First-principles data

ZnNbO3F (C2/m), at 300 K
functional: r²SCAN
ω at 50% κph accumulation (100 nm grains): 80 cm⁻¹
ω at 90% κph accumulation (100 nm grains): 331 cm⁻¹

Ca3BN3 (P63/m), at 600 K
functional: r²SCAN
ω at 50% κph accumulation (100 nm grains): 106 cm⁻¹
ω at 90% κph accumulation (100 nm grains): 272 cm⁻¹

CaW2O6 (C2/m), at 600 K
functional: r²SCAN+U
ω at 50% κph accumulation (100 nm grains): 75 cm⁻¹
ω at 90% κph accumulation (100 nm grains): 292 cm⁻¹

Mg14CoMnO16 (P4/mmm), at 300 K
functional: r²SCAN+U
ω at 50% κph accumulation (100 nm grains): 165 cm⁻¹
ω at 90% κph accumulation (100 nm grains): 375 cm⁻¹

Sr2Ge (Fm-3m), at 300 K
functional: r²SCAN
ω at 50% κph accumulation (100 nm grains): 64 cm⁻¹
ω at 90% κph accumulation (100 nm grains): 104 cm⁻¹

Ac3O4I (P4/mmm), at 300 K
functional: r²SCAN
ω at 50% κph accumulation (100 nm grains): 68 cm⁻¹
ω at 90% κph accumulation (100 nm grains): 299 cm⁻¹

Sr3CaPtO6 (R-3c), at 300 K
functional: r²SCAN
ω at 50% κph accumulation (100 nm grains): 83 cm⁻¹
ω at 90% κph accumulation (100 nm grains): 184 cm⁻¹

TlErSe2 (R-3m), at 300 K
functional: r²SCAN+rVV10
ω at 50% κph accumulation (100 nm grains): 55 cm⁻¹
ω at 90% κph accumulation (100 nm grains): 149 cm⁻¹

Sr2BiInO6 (P21/c), at 300 K
functional: r²SCAN
ω at 50% κph accumulation (100 nm grains): 64 cm⁻¹
ω at 90% κph accumulation (100 nm grains): 265 cm⁻¹

CaAl2Si2-type BaCd2As2 (P-3m1), at 300 K
functional: r²SCAN+rVV10
ω at 50% κph accumulation (100 nm grains): 47 cm⁻¹
ω at 90% κph accumulation (100 nm grains): 76 cm⁻¹

NaZnHSe (R-3m), at 300 K
functional: r²SCAN
ω at 50% κph accumulation (100 nm grains): 64 cm⁻¹
ω at 90% κph accumulation (100 nm grains): 96 cm⁻¹

double perovskite Ba2NiMoO6, at 300 K
functional: r²SCAN+U
ω at 50% κph accumulation (100 nm grains): 92 cm⁻¹
ω at 90% κph accumulation (100 nm grains): 289 cm⁻¹

MgFe2SnO6 (R3), at 300 K
functional: r²SCAN+U
ω at 50% κph accumulation (100 nm grains): 96 cm⁻¹
ω at 90% κph accumulation (100 nm grains): 238 cm⁻¹

BiTeCl (P63mc), at 600 K
functional: r²SCAN+rVV10
ω at 50% κph accumulation (100 nm grains): 34 cm⁻¹
ω at 90% κph accumulation (100 nm grains): 70 cm⁻¹

Ca3Se2S (Immm), at 600 K
functional: r²SCAN+rVV10
ω at 50% κph accumulation (100 nm grains): 92 cm⁻¹
ω at 90% κph accumulation (100 nm grains): 156 cm⁻¹

sulvanite-type Cu3TaS4, at 600 K
functional: r²SCAN
ω at 50% κph accumulation (100 nm grains): 48 cm⁻¹
ω at 90% κph accumulation (100 nm grains): 76 cm⁻¹